Q: What does PBEsol give for CrFe4Cu (F-43m) (remark: doubtful)?
A: The density of states within about 0.2 eV of the Fermi energy is 1.004 states/eV per atom, the electron spin polarization in an energy window around EF is -37.43 %, the G_VRH is 101.6 GPa, the Hill Young's modulus EH is 255.5 GPa, the elastic constant C11 is 296.4 GPa and the elastic constant C12 is 114.6 GPa.

Q: What does PET-OMAD-S (machine-learned potential) give for Ge2Mg2N3P (C2)?
A: The volume is 13.8 Å^3/atom.